Calculated properties

At the r2SCAN level, Na2Li4UO6 [P-3m1] shows a unit cell volume of 171.6 Å³ and a number of atoms in the cell of 13. According to PET-OMAD-S (machine-learned potential), FeSi-type RuSi [P213] has a unit cell volume (Z = 4) of 103.0 Å³.